* Li2IrF6 (P42/mnm): DFT-HSE06 size of the largest magnetic moment inside any iridium atomic sphere 0.54 Bohr magnetons